Simulation summary

Within r2SCAN+rVV10, anti-PbCl2-type Rb2Te is found to have a bulk modulus of 13 GPa.
Within PET-OMAD-S (machine-learned potential), Zr3AlTe in Cmcm is found to have a bulk modulus of 82 GPa.
Within DFT-r2SCAN, Mg3Pd5 in Cmmm is found to have a bulk modulus of 123 GPa.
Zr4CuGa3 in Pmm2 was studied in DFT-r2SCAN, where its bulk modulus equals 123 GPa.